formula  symmetry  system  theory  remark  result
Cs2 F6 Ga1 Rb1  R-3, No. 148  -  r2SCAN  doubtful  polycrystalline shear modulus in the Voigt-Reuss-Hill approximation 17.04 GPa; VRH Young's modulus 44.66 GPa; Poisson's ratio (Hill) 0.310; isotropic aggregate VP 3.658 km s⁻¹; S-wave velocity of the polycrystalline material 1.918 km s⁻¹
Ag2 S1 Si1 Te3 Zn1  Cm, No. 8  -  PBEsol  -  polycrystalline shear modulus in the Voigt-Reuss-Hill approximation 17.15 GPa; VRH Young's modulus 46.44 GPa; Poisson's ratio (Hill) 0.354; isotropic aggregate VP 3.662 km s⁻¹; S-wave velocity of the polycrystalline material 1.740 km s⁻¹
In2Al5As4Bi3  R3m  -  PBEsol  -  polycrystalline shear modulus in the Voigt-Reuss-Hill approximation 22.72 GPa; VRH Young's modulus 59.48 GPa; c11 85.71 GPa; c12 37.09 GPa; c13 31.27 GPa; c33 96.71 GPa
Ag1 Ga1 Hg2 O4  I-42m, No. 121  -  SevenNet-0 (machine-learned potential)  -  polycrystalline shear modulus in the Voigt-Reuss-Hill approximation 9.20 GPa; VRH Young's modulus 26.72 GPa; c11 107.3 GPa; c12 104.3 GPa; c13 85.10 GPa; c33 89.22 GPa
N1 P1 S2 Y4  P2/m, No. 10  -  PET-OMat-S (machine-learned potential)  -  polycrystalline shear modulus in the Voigt-Reuss-Hill approximation 63.90 GPa; VRH Young's modulus 157.2 GPa; Poisson's ratio (Hill) 0.230; isotropic aggregate VP 6.141 km s⁻¹; S-wave velocity of the polycrystalline material 3.638 km s⁻¹; Debye temperature (elastic) 442.1 K
Mo2 Nb1 Ta1 Ti4  P-4m2, No. 115  -  PET-OMat-S (machine-learned potential)  -  polycrystalline shear modulus in the Voigt-Reuss-Hill approximation 29.26 GPa; VRH Young's modulus 82.35 GPa; c11 187.4 GPa; c12 126.9 GPa; c13 128.5 GPa; c33 186.6 GPa
Ag1 Au1  Pmma, No. 51  1:1 superlattice  SevenNet-l3i5 (machine-learned potential)  -  polycrystalline shear modulus in the Voigt-Reuss-Hill approximation 21.36 GPa; VRH Young's modulus 60.24 GPa; Poisson's ratio (Hill) 0.410; isotropic aggregate VP 3.169 km s⁻¹; S-wave velocity of the polycrystalline material 1.236 km s⁻¹; Debye temperature (elastic) 158.9 K
Ca1 Co1 In2  Cmcm, No. 63  -  SevenNet-l3i5 (machine-learned potential)  -  polycrystalline shear modulus in the Voigt-Reuss-Hill approximation 19.50 GPa; VRH Young's modulus 52.27 GPa; Poisson's ratio (Hill) 0.341; isotropic aggregate VP 3.590 km s⁻¹; S-wave velocity of the polycrystalline material 1.766 km s⁻¹; Debye temperature (elastic) 211.2 K
In1 O6 V3  R3, No. 146  -  MACE-MPA-0 (machine-learned potential)  -  polycrystalline shear modulus in the Voigt-Reuss-Hill approximation 57.74 GPa; VRH Young's modulus 157.0 GPa; c11 277.5 GPa; c12 171.5 GPa; c13 137.6 GPa; c33 241.0 GPa
F3 K2 Li1  C2/c, No. 15  -  PBEsol  -  polycrystalline shear modulus in the Voigt-Reuss-Hill approximation 18.17 GPa; VRH Young's modulus 45.69 GPa; highest zone-center phonon frequency of the computed cell 402.0 1/cm; Poisson's ratio (Hill) 0.257; isotropic aggregate VP 4.717 km s⁻¹; S-wave velocity of the polycrystalline material 2.696 km s⁻¹
Ag1 Au1 In4  P4/nbm, No. 125  1:1 superlattice  PET-MAD-S 1.6 (machine-learned potential)  -  polycrystalline shear modulus in the Voigt-Reuss-Hill approximation 13.35 GPa; VRH Young's modulus 37.07 GPa; Poisson's ratio (Hill) 0.388; isotropic aggregate VP 2.788 km s⁻¹; S-wave velocity of the polycrystalline material 1.191 km s⁻¹; Debye temperature (elastic) 142.0 K
magnesium tantalate  C2/m, No. 12  -  HSE06  -  polycrystalline shear modulus in the Voigt-Reuss-Hill approximation 44.84 GPa; VRH Young's modulus 119.9 GPa; Poisson's ratio (Hill) 0.337; isotropic aggregate VP 5.033 km s⁻¹; S-wave velocity of the polycrystalline material 2.498 km s⁻¹; Debye temperature (elastic) 360.8 K
Al1 Li1 Mg2 Se4  I-42m, No. 121  -  MACE-MPA-0+D3(BJ) (machine-learned potential)  -  polycrystalline shear modulus in the Voigt-Reuss-Hill approximation 18.53 GPa; VRH Young's modulus 49.07 GPa; c11 59.93 GPa; c12 36.77 GPa; c13 40.60 GPa; c33 64.75 GPa
I1 O1 Rb3  Pm-3m, No. 221  -  PET-MAD-S 1.6 (machine-learned potential)  -  polycrystalline shear modulus in the Voigt-Reuss-Hill approximation 12.20 GPa; VRH Young's modulus 29.94 GPa; c11 41.12 GPa; c12 6.90 GPa; c44 9.70 GPa; Poisson's ratio (Hill) 0.228
In1 O3 Sc1  R-3, No. 148  -  PET-MAD-S 1.6 (machine-learned potential)  -  polycrystalline shear modulus in the Voigt-Reuss-Hill approximation 78.00 GPa; VRH Young's modulus 204.9 GPa; c11 310.1 GPa; c12 159.4 GPa; c13 119.8 GPa; c33 250.3 GPa
MgHfIrZn  F-43m  -  SevenNet-0 (machine-learned potential)  -  polycrystalline shear modulus in the Voigt-Reuss-Hill approximation 12.93 GPa; VRH Young's modulus 37.51 GPa; c11 155.2 GPa; c12 112.0 GPa; c44 9.04 GPa; Poisson's ratio (Hill) 0.451